{"formula": "Sr₂ZrNi₃Sb₄", "sg": "#115", "xc": "LDA", "volume of the unit cell (10 atoms) [Å³]": 213.3}
{"formula": "CaMgAgAuCd", "sg": "#20", "xc": "MS1", "volume of the unit cell [Å³]": 455.1, "number of formula units Z": 4, "volume per atom [Å³]": 22.75}